{"compound": "Fe2Tm2Si2C", "space_group": "C2/m", "method": "DFT (r2SCAN)", "largest spin moment within a sphere without 4f moments [μB]": 1.31}
{"compound": "TmCoSn", "space_group": "Pnma", "method": "DFT (r2SCAN)", "largest spin moment within a sphere without 4f moments [μB]": 1.54, "mean spin splitting in the top 1 eV of filled states [eV]": 0.043, "mean spin splitting in the bottom 1 eV of empty states [eV]": 0.061, "best other order less best altermagnet [meV per magnetic atom]": 5.9}